DFT results

Ga2Al3B3As8 (space group P-6m2) / MACE-MPA-0+D3(BJ) (machine-learned potential) / volume of the unit cell (Z = 1) 327.8 Å³